Calculated properties

ZnCu4Y (F-43m) by DFT-r2SCAN → states at the Fermi level 0.43 per eV per atom